| crystal | symmetry | functional | result |
|---|---|---|---|
| Zr₂Sc₃N₄ | R3̄m, No. 166 | r2SCAN | interband part of Im ε(ω) at a photon energy of 0.5 eV 67; interband part of Im ε(ω) at a photon energy of 0.75 eV 27; interband part of Im ε(ω) at a photon energy of 1 eV 14; interband part of Im ε(ω) at a photon energy of 1.25 eV 21; interband part of Im ε(ω) at a photon energy of 1.5 eV 21; interband part of Im ε(ω) at a photon energy of 2 eV 12 |
| Sn₃Ag₂Sr | P6/mmm, No. 191 | TPSS | formation energy from the elements -0.3 eV per atom |